Calculated properties

LiGaSi2O6 (C2/c), Ga on Si's site; r2SCAN with HSE06 band edges (remark: The perfect crystal gains by a distortion that a defect or a carrier set off in another calculation, so it is probably unstable at 0 K, and these numbers are for the undistorted form); emission width at 300 K (electron capture at charge 0) 0.73 eV
CsRb$_{3}$CaCr$_{3}$Br$_{6}$Cl$_{6}$ (P4mm); DFT-HSE06; calculated band gap 0.00 eV
α-quartz SiO$_{2}$ (P3$_{2}$21), nitrogen-for-oxygen substitution complexed with the hydrogen interstitial; DFT-HSE06 (remark: N_O–H_i(-2) is lower with its parts further apart); net spin moment (charge -2) 0 μB
CsKSiOSe$_{2}$ (P$\bar{1}$); r2SCAN+rVV10; electron density of states mass 0.38 m_e; effective density of conduction states at 300 K 5.9e+18 per cm³; distance to the next conduction band 0.45 eV; hole mass 1.5 m_e; hole density of states mass 2.8 m_e; effective density of valence states at 300 K 1.2e+20 per cm³
C$_{16}$H$_{16}$Cl$_{2}$N$_{4}$ (P$\bar{1}$); DFT-HSE06; calculated least direct gap 3.68 eV; calculated band gap with spin-orbit coupling 3.68 eV
AgCu$_{2}$PS$_{4}$ (I$\bar{4}$2m), interstitial copper, growth conditions giving the lowest defect formation energy; r2SCAN with HSE06 band edges (remark: further charges may be stable); formation energy with Fermi level at valence band top (charge +1) 0.45 eV; formation energy with Fermi level at valence band top (charge 0) 2.38 eV; formation energy with Fermi level at valence band top (charge -1) 4.24 eV
lanthanum yttrium selenide (LaY$_{5}$Se$_{6}$) (C2/m); DFT-r2SCAN; electrons per atom (filled shells, La 5d) 2.3; electrons per atom (filled shells, La 4f) 0.2; band centre from the Fermi level (filled shells, La 4f) -2.32 eV; electrons per atom (filled shells, Y 4d) 2.2; electrons per atom (filled shells, Se 4p) 4.6; band centre from the Fermi level (filled shells, Se 4p) -5.15 eV
MgTi$_{2}$In$_{3}$ intermetallic (P4/mmm); DFT-r2SCAN; wavelength (dip in reflectance) 720 nm; reflectance (dip in reflectance) 52 %
TlWSbO$_{6}$ (Ima2); DFT-r2SCAN; volume 15.2 Å³/atom
ordered Pd$_{2}$Sn$_{0.5}$Si$_{0.5}$ (Pnma); DFT-r2SCAN; field gradient Vzz (Sn) 11.7 ×10²¹ V/m²; field gradient's asymmetry (Sn) 0.61; field gradient Vzz (Si) 0.94 ×10²¹ V/m²; field gradient's asymmetry (Si) 0.17
Pr$_{2}$Be$_{2}$GeO$_{7}$ (P$\bar{4}$2$_{1}$m); DFT-r2SCAN; strongest Raman line 813 cm-1; strongest Raman line percent of area 31; strongest Raman line efficiency 66 ×10⁻⁹ per cm per sr; total Raman efficiency 210 ×10⁻⁹ per cm per sr; mean electronic permittivity 3.63
iron titanium silicide (Fe$_{2}$TiSi) (Fm$\bar{3}$m), gallium-for-silicon substitution, growth conditions giving the lowest defect formation energy; r2SCAN with HSE06 band edges; formation energy with Fermi level at valence band top (charge 0) 0.93 eV; formation energy with Fermi level at valence band top (charge -1) 0.93 eV
Ru$_{2}$PtNiAl$_{4}$ intermetallic (P4/mmm), (110)-oriented surface, t$_{film}$ = 8.5 Å; DFT-HSE06; density of states within about 0.2 eV of the Fermi level 0.284 states/eV per atom
gallium hafnium fluoride (Ga$_{2}$HfF$_{6}$) (P4$_{2}$/mnm); DFT-HSE06; calculated band gap 4.75 eV
LaPO4 (P21/c); DFT-r2SCAN; mean phonon frequency (La) 134 cm-1; mean phonon frequency (P) 642 cm-1; mean phonon frequency (O) 493 cm-1
zirconium iron platinum antimonide (Zr$_{2}$FePtSb$_{2}$) (I$\bar{4}$2d), T = 300 K; DFT-r2SCAN; lattice thermal conductivity within one 100 nm grain (a) 5.8 W/(m K); lattice thermal conductivity within one 100 nm grain (b) 5.8 W/(m K); lattice thermal conductivity within one 100 nm grain (c) 5.6 W/(m K)
strontium copper arsenide (SrCu$_{2}$As$_{2}$) (I4/mmm); DFT-r2SCAN (remark: In frozen waves, with the same functional and other k-points, the mode nearest to the one at 26i cm⁻¹ lies at 42i, so that frequency is doubtful); percent change of axes for 1 percent of volume (a) 0.21; percent change of axes for 1 percent of volume (c) 0.58
cesium cadmium phosphide (CsCdP) (P$\bar{6}$m2); PET-OMAD-S (machine-learned potential); shear modulus (Hill average) 17.60 GPa; Young's modulus (Hill average) 42.89 GPa; elastic constant C11 72.18 GPa; elastic constant C12 27.86 GPa; elastic constant C13 3.21 GPa; elastic constant C33 37.39 GPa
ZnPtF5 (C2/c); DFT-r2SCAN; mean electron mass 0.92 m_e
CaCuTeO$_{5}$ (C2/c); DFT-r2SCAN; nearest neighbours (Te–O) 1.90 Å; nearest neighbours (Cu–O) 1.91 Å; nearest neighbours (Ca–O) 2.37 Å
C$_{14}$H$_{16}$N$_{2}$O$_{5}$S (P$\bar{1}$); r2SCAN+rVV10; energy above hull 204 meV/atom; cohesive energy 4.84 eV/atom; density 1.51 g/cm³
Sc$_{3}$Hf intermetallic (P2$_{1}$/m); DFT-r2SCAN; energy of formation 0.01 eV/atom
Zr$_{2}$Fe intermetallic (C2/m); DFT-r2SCAN; field gradient Vzz (Fe) -3.85 ×10²¹ V/m²; field gradient's asymmetry (Fe) 0.70
calcium zinc phosphide (Ca$_{2}$Zn$_{2}$P$_{3}$) (C2/m), n-type conduction; HSE06 + SOC; Seebeck coefficient at 300 K (doping 1e+18 per cm³) -512 μV/K; Seebeck coefficient at 300 K (doping 1e+19 per cm³) -316 μV/K; Seebeck coefficient at 300 K (doping 1e+20 per cm³) -131 μV/K
Ti$_{6}$MoCo$_{5}$ intermetallic (C2/m), iridium-for-cobalt substitution (site 2 of 3), site fraction 1/15; r2SCAN+rVV10; spin polarisation near the Fermi level 55.29 %; largest spin moment on one atom 1.367 μB
Sr4Ga6O12Te (I-43m); DFT-HSE06; calculated smallest direct gap 3.199 eV
K$_{3}$NbO$_{3}$S (P2$_{1}$/m); DFT-r2SCAN; mean Bader basin volume (K) 21.5 Å³; mean Bader basin volume (Nb) 12.6 Å³; mean Bader basin volume (O) 20.6 Å³; mean Bader basin volume (S) 39.9 Å³
Sb$_{4}$S$_{3}$Se$_{2}$Te (P3m1), +1.5% axial strain along [1$\bar{1}$00] at fixed cross-section; GW (G0W0@HSE06); calculated smallest direct gap 0.838 eV
ordered Mg$_{0.5}$Cd$_{0.5}$Se (P3m1); r2SCAN+rVV10 shifted to the HSE06 gap; refractive index at long wavelengths 2.26; electronic permittivity 5.12; refractive index at 589 nm 2.43; birefringence at long wavelengths 0.013; birefringence at 589 nm 0.009; onset of direct absorption at 1 per μm 2.40 eV
Lu2CdS4 (Fd-3m); DFT-r2SCAN; mean Bader basin volume (Lu) 13.7 Å³; mean Bader basin volume (Cd) 21.0 Å³; mean Bader basin volume (S) 30.2 Å³
AuGa intermetallic (P6$_{3}$/mmc); MACE-MPA-0 (machine-learned potential); lowest optical phonon at the zone centre (negative if imaginary) 34.05 cm⁻¹
PdSiS (Pca2$_{1}$); DFT-r2SCAN; energy above hull 154 meV/atom; cohesive energy 4.47 eV/atom; density 5.61 g/cm³